{"formula": "orthorhombic AgAl5Y6", "sg": "Cmmm", "xc": "r²SCAN", "remark": "metallic, and in good metals electrons carry most of the heat", "bulk-to-shear modulus ratio": 1.96, "vl [km s⁻¹]": 4.99, "shear sound velocity [km s⁻¹]": 2.75, "average sound velocity [km s⁻¹]": 3.06, "θD [K]": 318, "κL,min [W/(m·K)]": 0.71}
{"formula": "cubic calcium indate", "sg": "Fd-3m", "case": "native Ca interstitial (Ca_i), growth conditions giving the lowest defect formation energy", "xc": "r²SCAN with HSE06 band edges", "remark": "further charges may be stable", "defect formation energy E^f for a mid-gap Fermi level [eV]": 0.06}
{"formula": "rhombohedral BrF2Rb", "sg": "R-3m", "xc": "PBEsol", "lowest q = 0 optical phonon frequency ν_opt (minus sign if imaginary) [cm^-1]": 65.65, "mean high-frequency relative permittivity": 2.174, "long-wavelength index of refraction (isotropic average)": 1.475, "birefringence (ne − no)": 0.203}
{"formula": "Sr3Re2O9", "sg": "R-3m", "xc": "r²SCAN", "interband part of Im ε(ω) at a photon energy of 0.5 eV": 12, "interband part of Im ε(ω) at a photon energy of 0.75 eV": 7.5, "interband part of Im ε(ω) at a photon energy of 1 eV": 7.9, "interband part of Im ε(ω) at a photon energy of 1.25 eV": 9.7, "interband part of Im ε(ω) at a photon energy of 1.5 eV": 1.1, "interband part of Im ε(ω) at a photon energy of 2 eV": 0.00}
{"formula": "cubic Li2PbPd", "sg": "F-43m", "xc": "HSE06", "calculated band gap [eV]": 0.00}
{"formula": "rhombohedral La3PuRb3Se8", "sg": "R-3m", "xc": "r²SCAN+rVV10", "cell volume per atom [Å³ per atom]": 35.2}
{"formula": "Mg2Ni3Si Laves phase", "case": "(10-11) surface plane, Mg-terminated, with Ni beneath and, on the other side, Ni2Si-terminated, with Mg beneath", "xc": "r²SCAN", "surface energy γ̄ (mean of top and bottom surfaces) [J m⁻²]": 1.89, "isotropic part of the mean tensile surface stress [N/m]": 1.0}
{"formula": "orthorhombic Hg4MgSe2Te3", "sg": "Imm2", "xc": "PET-OMat-S (machine-learned potential)", "lowest q = 0 optical phonon frequency ν_opt (minus sign if imaginary) [cm^-1]": 20.91}
{"formula": "tetragonal Br4K3Tl", "sg": "I4/mmm", "xc": "r²SCAN+rVV10", "energy above the ground-state hull [meV per atom]": 7, "cohesive energy (E_coh) [eV per atom]": 3.10, "density [g/cc]": 3.78, "E_form (SOC) [eV per atom]": -1.693}
{"formula": "antiperovskite AlCEr3", "xc": "r²SCAN", "solar absorptance at zero transmittance [%]": 54, "visible light transmittance of a 10 nm film [%]": 25, "⟨ε2^inter⟩ (800–2500 nm)": 18}
{"formula": "monoclinic MoO12Tl2U3", "sg": "C2/m", "xc": "r²SCAN+U", "cell volume per atom [Å³ per atom]": 18.5}
{"formula": "Zr2NiAl", "sg": "P21/m", "xc": "r²SCAN", "interband part of Im ε(ω) at a photon energy of 3 eV": 17, "interband part of Im ε(ω) at a photon energy of 5 eV": 9.7}
{"formula": "Pm-3m TiRu(110) on R-3m KDyS2(10-14)", "xc": "r²SCAN+rVV10", "shortest film–substrate distance [Å]": 2.51, "interface dipole potential step ΔV [eV]": 1.93}
{"formula": "anti-ThCr2Si2-type BiGd2O2", "xc": "HSE12", "calculated band gap [eV]": 0.00}
{"formula": "tetragonal MoO6Sc2", "sg": "P4_2/mnm", "xc": "r²SCAN", "low-frequency dielectric constant": 52.4}
{"formula": "Fe2O3", "sg": "R-3c", "xc": "PET-OMat-S (machine-learned potential)", "lowest q = 0 optical phonon frequency ν_opt (minus sign if imaginary) [cm^-1]": 167.9}
{"formula": "CdMo6Se8", "sg": "R-3", "xc": "r²SCAN", "N_4d(EF) of Cd in states/(eV·Cd atom)": 0.007, "N_4d(EF) of Mo in states/(eV·Mo atom)": 1.03, "N_4p(EF) of Se in states/(eV·Se atom)": 0.38}
{"formula": "triclinic O13V7", "sg": "P1", "xc": "r²SCAN+U", "onset of opposite-spin states below the top of the valence band [eV]": 1.93, "energy separation between the spin-up and spin-down conduction band minima [eV]": 0.89}
{"formula": "monoclinic As2SbY", "sg": "Pm", "xc": "r²SCAN+rVV10", "G [GPa]": 35.8, "elastic modulus (E) [GPa]": 89.8, "Poisson ratio": 0.25, "density [g/cc]": 5.90, "incompressibility K [GPa]": 60.6, "universal anisotropy index (5G_V/GR + KV/KR − 6)": 2.2}
{"formula": "tetragonal Mn4Si2Tm", "sg": "P4_2/mnm", "xc": "r²SCAN", "bulk modulus [GPa]": 81}
{"formula": "tetragonal MgPt9Zr2", "sg": "P4/mmm", "case": "+2% (110) biaxial strain", "xc": "EAM (force field)", "strain energy [meV per atom]": 3.036, "direction-averaged in-plane stress σip (positive for tension) [GPa]": 1.668}
{"formula": "orthorhombic Al2AsIn2P3", "sg": "Amm2", "case": "at the lattice parameters of In2Al2P3Sb", "xc": "r²SCAN", "calculated direct band gap [eV]": 1.460}
{"formula": "β-AlGaO3/β-(AlxGa1−x)2O3 (x = 0.25) heterostructure, coherently strained to (−201)-oriented β-Ga2O3", "xc": "a dielectric-dependent hybrid + SOC", "barrier height for electrons going from β-AlGaO3 to β-Al0.5Ga1.5O3 [eV]": -0.492, "calculated Eg(β-AlGaO3) [eV]": 6.054, "calculated Eg(β-Al0.5Ga1.5O3) [eV]": 5.409}
{"formula": "rhombohedral H6InO6Rb3", "sg": "R-3c", "xc": "r²SCAN", "minimum O–H interatomic distance [Å]": 0.96, "minimum In–O interatomic distance [Å]": 2.19, "minimum Rb–O interatomic distance [Å]": 2.87}